Computed values

WCr$_{4}$Ir (space group F$\bar{4}$3m)
functional: r²SCAN
volume: 12 Å³ per atom

Mg$_{3}$Ru (space group P6$_{3}$/mmc)
functional: GGA-PBEsol
remark: without LO-TO splitting
highest optical phonon frequency at Γ: 371 cm-1

a-Sc$_{0.9}$Ta$_{0.1}$O$_{1.6}$ in contact with GaN
functional: r2SCAN with hybrid band edges
remark: a learned potential made the glass
hole injection barrier: 0.894 eV

a-HfO$_{2}$–Ta$_{2}$O$_{5}$–SiO$_{2}$ (66.7 mol% HfO$_{2}$, 23.5 mol% Ta$_{2}$O$_{5}$, 9.9 mol% SiO$_{2}$)
functional: r2SCAN+rVV10
remark: a learned potential made the glass
density: 8.131 g/cc
Young's modulus E: 120.937 GPa
⟨CN_cation⟩: 5.894
average bond length: 2.023 Å
energy of formation: -3.375 eV atom⁻¹